DFT results

Ga2PtRh [P4/mmm] | r²SCAN | perceptual lightness L*: 74 | CIELAB red-green coordinate a*: 1 | CIELAB b* (+ yellow, − blue): 0.00 | metric chroma C*ab: 1
AlZn5 [Amm2] | r²SCAN | perceptual lightness L*: 93 | CIELAB red-green coordinate a*: 0.00 | CIELAB b* (+ yellow, − blue): -1 | metric chroma C*ab: 2
CuCa2Si2 [C2/m] | r²SCAN | perceptual lightness L*: 72 | CIELAB red-green coordinate a*: 0.00 | CIELAB b* (+ yellow, − blue): -3 | metric chroma C*ab: 3
Ga5Cu [P21/m] | r²SCAN | perceptual lightness L*: 88 | CIELAB red-green coordinate a*: -1 | CIELAB b* (+ yellow, − blue): -2 | metric chroma C*ab: 3
GaIn4La5 [P4/mmm] | r²SCAN | perceptual lightness L*: 83 | CIELAB red-green coordinate a*: -5 | CIELAB b* (+ yellow, − blue): 2 | metric chroma C*ab: 5
Hg2K2Rb2O [C2/m] | r²SCAN | perceptual lightness L*: 57 | CIELAB red-green coordinate a*: 7 | CIELAB b* (+ yellow, − blue): 8 | metric chroma C*ab: 10
TaTiB4 [Immm] | r²SCAN | perceptual lightness L*: 79 | CIELAB red-green coordinate a*: 3 | CIELAB b* (+ yellow, − blue): 9 | metric chroma C*ab: 10
SnZr5Sb3 [P63/mcm] | r²SCAN | perceptual lightness L*: 75 | CIELAB red-green coordinate a*: 2 | CIELAB b* (+ yellow, − blue): 5 | metric chroma C*ab: 5
LaNiIrGe2 [I-4m2] | r²SCAN | perceptual lightness L*: 73 | CIELAB red-green coordinate a*: 1 | CIELAB b* (+ yellow, − blue): -2 | metric chroma C*ab: 3
AlNi4Si [C2/m] | r²SCAN | perceptual lightness L*: 76 | CIELAB red-green coordinate a*: 2 | CIELAB b* (+ yellow, − blue): 11 | metric chroma C*ab: 11
SnIn2PtIr2Y3 [Amm2] | r²SCAN | perceptual lightness L*: 74 | CIELAB red-green coordinate a*: 0.00 | CIELAB b* (+ yellow, − blue): -4 | metric chroma C*ab: 4
Ba2CaAu3Sn4 [P-4m2] | r²SCAN | perceptual lightness L*: 76 | CIELAB red-green coordinate a*: 2 | CIELAB b* (+ yellow, − blue): 3 | metric chroma C*ab: 3